Simulation summary

compound  space group  method  formation energy per atom [eV per atom]  lab value
Li2UF6  P31m  HSE06  -3.59  -
FePO4  Cc  PBE  -1.83  FePO4 (phase not stated): formation enthalpy -1297.5 kJ/mol (298 K)
Mn4FeCo3  P4/nmm  r2SCAN  -0.21  -
TlPaOBr4  C2/m  r2SCAN+rVV10  -1.93  -
cubic perovskite caesium calcium bromide  Pm-3m  r2SCAN  -2.25  -
K3Ba(C2)(CN)3  Amm2  r2SCAN  -0.25  -
ErTl3  Pm-3m  r2SCAN  -0.25  -
Na2Au  Cmcm  r2SCAN  -0.10  -
RhPtAgAl3  P4mm  r2SCAN  -0.72  -
SrAu2  Imma  PBE  -0.74  -
Sr2MgO2Cl2  I4/mmm  HSE06  -2.72  -
potassium lithium molybdate (KLiMoO4)  Cc  r2SCAN  -2.31  -